Q: What does PET-OMat-S (machine-learned potential) give for Y3AgGa2 [P4/mmm, tetragonal]?
A: The unit-cell volume (6 atoms) is 139.8 Å³.

Task: estimate the PET-MAD-S 1.6 (machine-learned potential) result for AlB2P2Sb [P3m1, trigonal].
Answer: volume of the conventional unit cell 99.87 Å³ and number of atoms in the cell 6

Task: estimate the PBEsol result for AgMg2GaO4 [I-42m].
Answer: cell volume V (Z = 2) 201.4 Å³

Q: What does PET-OMat-S (machine-learned potential) give for TiCoSi [P-62m]?
A: The volume of the unit cell is 116.7 Å³, the number of formula units Z is 3 and the volume per atom is 12.97 Å³.

Task: estimate the HSE06 result for Y2CoIr2Rh [C2/m].
Answer: volume of the unit cell (12 atoms) 201.4 Å³ and volume per atom 16.79 Å³

Q: What does PBEsol give for Cd3S2Se [Immm, orthorhombic]?
A: The unit cell volume (12 atoms) is 245.5 Å³.

Task: estimate the PBEsol result for YNi2B2C [I4/mmm, tetragonal].
Answer: unit-cell volume 126.6 Å³ and number of atoms in the cell 12

Q: What does r2SCAN give for BaHfP2 [R-3m, rhombohedral]?
A: The cell volume V (hexagonal axes, 12 atoms) is 295.0 Å³.

Q: What does r2SCAN give for PbTiSiO5 [C2/c, monoclinic]?
A: The cell volume V (32 atoms) is 397.8 Å³.

Task: estimate the rVV10 result for HfVN2 [R3m, rhombohedral].
Answer: unit cell volume (hexagonal axes, 12 atoms) 158.3 Å³

Q: What does PBEsol give for Cu2CdTiS4 [I-42m]?
A: The unit cell volume is 312.0 Å³, the number of formula units Z is 2 and the volume per atom is 19.50 Å³.

Task: estimate the PET-OMAD-S (machine-learned potential) result for Zr3TiSi4 [Pm, monoclinic].
Answer: volume of the conventional unit cell 133.1 Å³ and number of formula units Z 1

Q: What does MACE-MPA-0 (machine-learned potential) give for Zr3AuZn2 [P4/mmm, tetragonal]?
A: The unit cell volume is 115.0 Å³ and the number of atoms in the cell is 6.

Q: What does PBEsol+D3(BJ) give for chalcopyrite AgTlSe2?
A: The unit-cell volume (16 atoms) is 437.9 Å³.

Q: What does PBEsol give for Cu2SnF6 [P-31m, trigonal]?
A: The volume of the unit cell (9 atoms) is 120.3 Å³ and the volume per atom is 13.37 Å³.

Task: estimate the PBE+D2 result for MoSTe [R3m, rhombohedral].
Answer: unit-cell volume (hexagonal axes, 9 atoms) 190.4 Å³